Simulation summary

1. Sr2ScGeS5 [Cmc21]: r²SCAN ΔE_hull 74 meV atom⁻¹, cohesive energy 4.70 eV/atom, DOS at EF 0.06 per eV per atom, unrenormalized Sommerfeld coefficient γ0 1.26 mJ/(mol K²), ρ_calc 3.57 g/cm3
2. Y-V-Fe-Co compound YV₂Fe₅Co₅ [Imm2, orthorhombic]: r²SCAN ΔE_hull 150 meV atom⁻¹, cohesive energy 4.68 eV/atom, DOS at EF 0.84 per eV per atom, unrenormalized Sommerfeld coefficient γ0 25.9 mJ/(mol K²), ρ_calc 7.55 g/cm3
3. Mg-Rh compound Mg₃Rh [P6₃/mmc, hexagonal]: r²SCAN ΔE_hull 23 meV atom⁻¹, cohesive energy 2.96 eV/atom, DOS at EF 0.37 per eV per atom, unrenormalized Sommerfeld coefficient γ0 3.48 mJ/(mol K²), ρ_calc 3.92 g/cm3
4. Ba₂₁Si₂O₅ [Fd3̄m, cubic]: r²SCAN ΔE_hull 40 meV atom⁻¹, cohesive energy 3.43 eV/atom, DOS at EF 0.43 per eV per atom, unrenormalized Sommerfeld coefficient γ0 28.0 mJ/(mol K²), ρ_calc 4.22 g/cm3
5. Ti₃CoIr₂Ga₂Al [Amm2, orthorhombic]: r²SCAN ΔE_hull 34 meV atom⁻¹, cohesive energy 5.47 eV/atom, DOS at EF 0.32 per eV per atom, unrenormalized Sommerfeld coefficient γ0 6.75 mJ/(mol K²), ρ_calc 9.57 g/cm3, ΔEf with SOC -0.771 eV/atom
6. Zr4FeZn [P4/mcc]: r²SCAN ΔE_hull 57 meV atom⁻¹, cohesive energy 4.92 eV/atom, DOS at EF 1.04 per eV per atom, unrenormalized Sommerfeld coefficient γ0 14.64 mJ/(mol K²), ρ_calc 6.86 g/cm3
7. Mg2Pt3Sb [R-3m]: r²SCAN ΔE_hull 180 meV atom⁻¹, cohesive energy 4.42 eV/atom, DOS at EF 0.37 per eV per atom, unrenormalized Sommerfeld coefficient γ0 5.28 mJ/(mol K²), ρ_calc 11.53 g/cm3, ΔEf with SOC -0.554 eV/atom
8. Sc-Rh-In compound Sc₂Rh₃In [P3̄m1, trigonal]: r²SCAN ΔE_hull 8 meV atom⁻¹, cohesive energy 5.43 eV/atom, DOS at EF 0.19 per eV per atom, unrenormalized Sommerfeld coefficient γ0 2.64 mJ/(mol K²), ρ_calc 8.67 g/cm3
9. Ca-Ni compound Ca₅Ni₃ [I4/mcm, tetragonal]: r²SCAN ΔE_hull 93 meV atom⁻¹, cohesive energy 3.05 eV/atom, DOS at EF 0.61 per eV per atom, unrenormalized Sommerfeld coefficient γ0 11.44 mJ/(mol K²), ρ_calc 3.17 g/cm3
10. Ta-W compound TaW₈ [I4/mmm, tetragonal]: r²SCAN ΔE_hull 0.0 meV atom⁻¹, cohesive energy 8.02 eV/atom, DOS at EF 0.35 per eV per atom, unrenormalized Sommerfeld coefficient γ0 7.47 mJ/(mol K²), ρ_calc 18.91 g/cm3, ΔEf with SOC -0.052 eV/atom
11. Y-Cu-Ga compound Y₂Cu₂Ga₃ [C2/m, monoclinic]: r²SCAN ΔE_hull 75 meV atom⁻¹, cohesive energy 4.02 eV/atom, DOS at EF 0.39 per eV per atom, unrenormalized Sommerfeld coefficient γ0 6.51 mJ/(mol K²), ρ_calc 6.73 g/cm3
12. MgCu3Si2 [Immm]: r²SCAN ΔE_hull 97 meV atom⁻¹, cohesive energy 3.85 eV/atom, DOS at EF 0.27 per eV per atom, unrenormalized Sommerfeld coefficient γ0 3.90 mJ/(mol K²), ρ_calc 5.39 g/cm3
13. thulium iridium germanide Tm₅Ir₄Ge₁₀ [P4/mbm, tetragonal]: r²SCAN (remark: 4f levels left out) ΔE_hull 0.0 meV atom⁻¹, DOS at EF 0.33 per eV per atom, unrenormalized Sommerfeld coefficient γ0 15.0 mJ/(mol K²), ρ_calc 10.97 g/cm3, ΔEf with SOC -0.820 eV/atom
14. Co3RhPd [Cmcm]: r²SCAN ΔE_hull 77 meV atom⁻¹, cohesive energy 4.69 eV/atom, DOS at EF 0.75 per eV per atom, unrenormalized Sommerfeld coefficient γ0 8.85 mJ/(mol K²), ρ_calc 10.25 g/cm3
15. Y3AlC3 [Pmma]: r2SCAN+rVV10 ΔE_hull 0.0 meV atom⁻¹, cohesive energy 6.23 eV/atom, DOS at EF 0.29 per eV per atom, unrenormalized Sommerfeld coefficient γ0 4.69 mJ/(mol K²), ρ_calc 4.39 g/cm3
16. SbSe [C2/m, monoclinic]: r2SCAN+rVV10 ΔE_hull 90 meV atom⁻¹, cohesive energy 2.90 eV/atom, DOS at EF 0.07 per eV per atom, unrenormalized Sommerfeld coefficient γ0 0.36 mJ/(mol K²), ρ_calc 5.64 g/cm3, ΔEf with SOC -0.149 eV/atom